Calculated properties

RhV₂Se₄ (C2/m) by DFT-r2SCAN → single-crystal elastic constant C11 156 GPa, single-crystal elastic constant C12 56.1 GPa, single-crystal elastic constant C13 39.3 GPa, single-crystal elastic constant C22 128 GPa, single-crystal elastic constant C23 44.8 GPa, single-crystal elastic constant C33 150 GPa